First-principles data

* MoTi (space group #221): DFT (PBEsol) cell volume V 30.62 Å³, number of formula units Z 1